Simulation summary

monoclinic HfZrO4 (001)/fcc Cu (100) interface | r²SCAN+rVV10 (remark: this method missed its lab check) | bulk-crystal DC dielectric constant of the film material in the thickness direction: 19.9 | bulk-crystal electronic permittivity of the film material in the film's out-of-plane direction: 4.82
monoclinic La2Si2O7 (001)/face-centered cubic Al (100) interface | r²SCAN+rVV10 (remark: this method missed its lab check) | bulk-crystal DC dielectric constant of the film material in the thickness direction: 10.7 | bulk-crystal electronic permittivity of the film material in the film's out-of-plane direction: 3.27